At the r2SCAN level, lithium sodalite (Li₄Al₃Si₃O₁₂Cl) shows a powder d of 0.18 pm/V, a largest d with pump and harmonic polarised alike of 0.24 pm/V, a refractive index of 1.537 and a Miller ratio of 0.070 pm/V.
At the r2SCAN level, Y₆Pd₂Ag (space group Immm) shows a reflectance (450 nm) of 54 %, a reflectance (550 nm) of 57 %, a reflectance (633 nm) of 56 % and a reflectance (650 nm) of 57 %.
According to HSE06, ordered In₀.₅Al₁.₅S₃ (space group R3) has a computed band gap of 3.1 eV.
At the r²SCAN+rVV10 level, CaY4Te5 (space group I4/m) shows a states at the Fermi level per eV per atom of its element (Ca 3d) of 0.33, a states at the Fermi level per eV per atom of its element (Y 4d) of 0.97, a states at the Fermi level per eV per atom of its element (Te 5s) of 0.007 and a states at the Fermi level per eV per atom of its element (Te 5p) of 0.076.
At the r2SCAN level, a (001)-oriented surface of orthorhombic distrontium silicide shows a surface energy of 0.6 J/m2.
According to r²SCAN+rVV10 with HSE06 band edges, a film of hexagonal SrAg₅ (101̄0) on trigonal Pr₂O₂S (0001) (remark: this method failed a lab check: a barrier's change between two metals on one substrate; 4f levels left out) has an electron barrier of 0.698 eV and a hole barrier of 3.18 eV.
According to r2SCAN, GeSi15 (space group P1) has a gap slope with pressure of -16.9 meV/GPa, a computed gap slope with log volume of 1.61 eV and a hydrostatic bulk modulus of 95.5 GPa.
According to r²SCAN+rVV10, Ba2TeS (space group R-3m) (at 600 K) has a median free path (heat carriers) of 12 nm, a median speed (heat carriers) of 1.7 km/s and a median lifetime (heat carriers) of 6.7 ps.
According to PBE0, a pair made of a Hf vacancy and antisite Si on the Hf sublattice in zircon-type hafnium silicate (remark: the host may rearrange around Si_Hf–v_Hf(+3); the host may rearrange around Si_Hf–v_Hf(+2)) has a transition level above valence band (+3/+2) of 0.81 eV.
At the SevenNet-0 (machine-learned potential) level, MnFeNi₄Ga₂ (space group P4/mmm) (+2% uniaxial deformation along [001]) shows a volume of 12 Å³/atom.
At the r2SCAN level, RhZnSn (space group P4/nmm) shows an electrons per atom (filled shells, Rh 4d) of 8.6, a band centre from the Fermi level (filled shells, Rh 4d) of -2.50 eV, an electrons per atom (filled shells, Zn 3d) of 10, a band centre from the Fermi level (filled shells, Zn 3d) of -7.16 eV, an electrons per atom (filled shells, Sn 5s) of 1.4 and a band centre from the Fermi level (filled shells, Sn 5s) of -7.50 eV.
According to HSE06, K₂ReN₃ (space group Cmcm) has a computed least direct gap of 1.52 eV, a computed band gap with spin-orbit coupling of 1.39 eV and a computed least direct gap with spin-orbit coupling of 1.49 eV.